Computed values

According to PBEsol+D3(BJ), CsAgHgSe2 (I-4m2) has a unit-cell volume of 260.6 Å³ and a number of formula units Z of 2. At the DFT (PBEsol) level, Ti₃ZrC₃ (Cmcm) shows a unit-cell volume (28 atoms) of 334.8 Å³. According to r2SCAN meta-GGA, Mg₄Ag₅In (R-3m) has a unit-cell volume (hexagonal axes, 30 atoms) of 549.6 Å³ and a volume per atom of 18.32 Å³. At the Hartree-Fock+SOC level, AgLiHgSiS₄ (I-4) shows a unit-cell volume of 376.7 Å³ and a number of atoms in the cell of 16. According to r2SCAN meta-GGA, RbNa₂Au₂ (I4/mmm) has a unit-cell volume of 293.0 Å³ and a number of atoms in the cell of 10. According to DFT (PBE), CdTaO₃ (Pm-3m) has a unit-cell volume of 65.38 Å³ and a number of atoms in the cell of 5. At the DFT (PBE) level, SiSn (Pmm2) shows a unit-cell volume of 220.6 Å³ and a number of formula units Z of 4. At the r²SCAN+U+rVV10 level, Cu₂HgI₅ (P1) shows a unit-cell volume (Z = 1) of 273.2 Å³ and a volume per atom of 34.15 Å³. At the rev-vdW-DF2 level, germanium shows a unit-cell volume of 191.5 Å³ and a number of atoms in the cell of 8. According to PET-OMat-S (machine-learned potential), Ir₁₂Co₂Ni (I4/m) has a unit-cell volume (Z = 2) of 414.7 Å³. According to optB88-vdW, YInS2 (R-3m) has a unit-cell volume (hexagonal axes) of 308.8 Å³ and a number of formula units Z of 3. According to r2SCAN meta-GGA, ZnSc₅GaAl₄O₁₆ (P2/m) has a unit-cell volume of 570.8 Å³ and a number of atoms in the cell of 54. According to r2SCAN meta-GGA, wurtz-stannite Ag₂CdSiS₄ has a unit-cell volume (Z = 2) of 356.0 Å³. According to r²SCAN+rVV10, TaOCl₃ (P4₂/mnm) has a unit-cell volume of 451.2 Å³, a number of atoms in the cell of 20 and a volume per atom of 22.56 Å³. At the r²SCAN+U level, MgBeTi₂V₂O₈ (Cmc2₁) shows a unit-cell volume of 574.6 Å³ and a number of formula units Z of 4. At the HISS level, Ca4Ag2AuBi (R-3m) shows a unit-cell volume (hexagonal axes, Z = 3) of 647.6 Å³. According to DFT (PBEsol), SrRu₂S₄O₂ (C2) has a unit-cell volume of 327.0 Å³, a number of formula units Z of 2 and a volume per atom of 18.16 Å³. According to r²SCAN+SOC, c-Zr3N4 (I-43d) has a unit-cell volume (Z = 4) of 311.2 Å³. According to r2SCAN meta-GGA, Li3CaHf8Zr4N16 (I4/mmm) has a unit-cell volume (64 atoms) of 729.6 Å³. According to PET-OMat-S (machine-learned potential), PtCoO2 (R-3m) has a unit-cell volume (hexagonal axes) of 125.9 Å³ and a number of formula units Z of 3. According to r2SCAN meta-GGA, Ba₆RuAu (R-3) has a unit-cell volume (hexagonal axes, Z = 3) of 1191 Å³ and a volume per atom of 49.62 Å³. According to r2SCAN meta-GGA, W₂CoRh₅ (Amm2) has a unit-cell volume of 219.8 Å³ and a number of atoms in the cell of 16. According to r²SCAN+rVV10, NiTi2S4 (Cm) has a unit-cell volume of 235.9 Å³ and a number of atoms in the cell of 14. At the DFT (PBEsol) level, barium acetylide (P6/mmm) shows a unit-cell volume of 36.73 Å³ and a number of formula units Z of 1. At the DFT (PBE) level, InGa₂Sb₃ (Imm2) shows a unit-cell volume of 385.0 Å³ and a number of formula units Z of 2. At the r2SCAN meta-GGA level, titanium mononitride (P6₃/mmc) shows a unit-cell volume (4 atoms) of 39.26 Å³. At the HSEsol level, Mg₃₁SiTe₂₄S₈ (Cmm2) shows a unit-cell volume of 3849 Å³ and a number of formula units Z of 2. According to vdW-DF3-opt2, dolomite (calcium magnesium carbonate) has a unit-cell volume (hexagonal axes) of 319.5 Å³ and a number of formula units Z of 3. According to vdW-DF-C09, Ba3LaTaAl3O12 (Amm2) has a unit-cell volume of 485.3 Å³ and a number of formula units Z of 2. According to r²SCAN+rVV10, BiScSe₃ (Pnma) has a unit-cell volume of 530.0 Å³ and a number of formula units Z of 4. At the r2SCAN meta-GGA level, HfTa3Ti6Ir2 (R3m) shows a unit-cell volume (hexagonal axes, 36 atoms) of 611.1 Å³ and a volume per atom of 16.98 Å³. According to MS-PBEl, Ba2SrCaP2O (Cmcm) has a unit-cell volume (Z = 4) of 778.0 Å³.